Task: estimate the r2SCAN with HSE06 band edges result for Sm incorporated on the Ho sublattice in monoclinic Ho2Si4CN6 (space group P21/c) (reduced coordinates (0.17, 0.07, 0.91), position 4e) (remark: Its formation energy is below zero at every Fermi level, so either the crystal takes up this defect in bulk, or a competing phase that would limit it isn't listed; 4f levels left out).
Answer: (+1/0) CTL above the VBM 0.22 eV and donor ionization energy (+1/0) 4.21 eV

Task: estimate the DFT-r2SCAN result for LuCu4Al8 (space group I4/mmm).
Answer: 5d-projected local density of states at the Fermi level per eV per lutetium atom 0.55, 4f-projected local density of states at the Fermi level per eV per lutetium atom 0.002, 3d-projected local density of states at the Fermi level per eV per copper atom 0.071 and 3p-projected local density of states at the Fermi level per eV per aluminum atom 0.18

Task: estimate the r2SCAN+rVV10 result for tetragonal potassium aluminum telluride (KAlTe2) (space group I4/mcm) (T = 300 K).
Answer: median group velocity vg of the heat carriers in the direction of maximum thermal conductivity 1.5 km s⁻¹ and τ_median of heat carriers along the axis of largest κ 8.4 ps

Task: estimate the PET-MAD-S 1.6 (machine-learned potential) result for tetragonal YAgFr2Br2Cl4 (space group I4/mmm).
Answer: G_Hill 11.48 GPa, polycrystalline Young's modulus (Hill) 29.86 GPa, second-order elastic constant C11 41.18 GPa, second-order elastic constant C12 17.19 GPa, second-order elastic constant C13 13.57 GPa and second-order elastic constant C33 53.71 GPa

Q: What does DFT-r2SCAN give for rhombohedral AgCrSe2 (silver chromium diselenide) (space group R-3m)?
A: The stiffness coefficient c11 is 126 GPa, the stiffness coefficient c12 is 46.6 GPa, the stiffness coefficient c13 is 58.3 GPa, the stiffness coefficient c33 is 104 GPa, the stiffness coefficient c44 is 8.8 GPa and the stiffness coefficient c14 is 2.8 GPa.

Q: What does DFT-r2SCAN give for a neutral O monovacancy in cubic zirconium pyrovanadate (space group Pa-3) (Wyckoff 24d, x = 0.06, y = 0.71, z = 0.41, oxygen-rich growth)?
A: The formation energy before relaxation is 5.78 eV and the ΔM_tot is 2 Bohr magnetons.

Task: estimate the DFT-r2SCAN result for monoclinic Sn4AsSbBr2 (space group P2/m) (lattice parameters set to Pb4AsSbBr2 values) (remark: doubtful: differences from other cells or methods may come from unequal k-meshes, smearings or other settings; without LO-TO splitting).
Answer: highest Γ-point phonon frequency 133 1/cm

Task: estimate the DFT-r2SCAN result for orthorhombic intermetallic MgTiAg4 (space group Cmmm) (uniaxially strained by +1.5% along [100]).
Answer: density of states N(E) averaged over approximately EF ± 0.2 eV 0.456 states/eV per atom, E_strained − E_unstrained 1.996 meV atom⁻¹ and uniaxial stress (tension positive) 2.319 GPa